First-principles data

- CsRbGa$_2$TaO$_5$(AsO$_4$) (No. 19): r²SCAN formation energy per atom -2.19 eV/atom
- ordered HfS$_{0.5}$Se$_{1.5}$, Te-for-Se substitution (site 1 of 3) in a sheet, 1 out of 18: HSE E$_{vac}$ − E$_{VBM}$ 6.13 eV
- BaMg$_2$(BO$_3$)$_2$ (No. 2): r²SCAN r2SCAN band gap without spin-orbit coupling 4.47 eV
- Sc$_3$Zn$_3$O (No. 227): r²SCAN atomic volume 15.3 A^3/atom